Simulation summary

| formula | space group | functional | result |
|---|---|---|---|
| scandium platinum silicide ScPt₅Si | P4/mmm | r2SCAN | shortest Pt–Si distance 2.46 Å; shortest Sc–Pt distance 2.79 Å |
| intermetallic Cu₃Au₃Zn | P6₃/m | r2SCAN | copper 3d density of states at the Fermi energy per eV per copper atom 0.097; gold 5d density of states at the Fermi energy per eV per gold atom 0.066; zinc 3d density of states at the Fermi energy per eV per zinc atom 0.005 |
| RbKPoSe4 | Cm | r2SCAN+rVV10 | Se–Se nearest-neighbor distance 2.39 Å; shortest Po–Se distance 2.89 Å; shortest K–Se distance 3.42 Å; shortest Rb–Se distance 3.43 Å |
| Al₂SbAs | I-42d | r2SCAN | average volume per atom 26.0 Å^3/atom |